Compound, Symmetry, Case, Theory, Remark, Result
V2BC, Amm2, -, DFT (PBEsol), -, lowest optical phonon at the zone centre (negative if imaginary) 273.4 cm⁻¹
orthorhombic Si₂N₂O, -, "Ti diffusing interstitially, q=+2, unpaired electrons: 2", CCSD(T) embedded in RPA+, this method missed its lab check, migration barrier (along [0 0 1]) 0.97 eV
Fe₁₄GaGe(001), Cmmm, "outermost layer 4 Fe, subsurface 4 Fe and 4 Fe", r2SCAN meta-GGA, -, work function 4.75 eV
BiMn(AsO4)2, I-4m2, -, r2SCAN+U, -, log moment slope with log volume 0.38; hydrostatic bulk modulus 112 GPa